TaSiC2 in R3m by PBE => cell volume V (hexagonal axes) 149.2 Å³, number of formula units Z 3, volume per atom 12.43 Å³
gallium selenide Ga2Se3 in I41md by PBEsol+D3(BJ) => cell volume V 522.0 Å³, number of atoms in the cell 20
Au2Cu13 intermetallic in P-1 by EAM (force field) => cell volume V 185.2 Å³, number of atoms in the cell 15
SrPb3TiVO8 in Amm2 by PET-OMat-S (machine-learned potential) => cell volume V (Z = 2) 400.2 Å³
Cu24PtTi3Mo4Se32 in Cm by r²SCAN => cell volume V 2824 Å³, number of atoms in the cell 128
Sb2O5 in C2/c by r²SCAN+rVV10 => cell volume V (28 atoms) 319.5 Å³
ordered Sr0.5Ca0.5SnCl4 in P-1 by r²SCAN+rVV10 => cell volume V (12 atoms) 352.9 Å³, volume per atom 29.41 Å³
Kr in P63/mmc by PBEsol+D3(BJ) => cell volume V (2 atoms) 91.16 Å³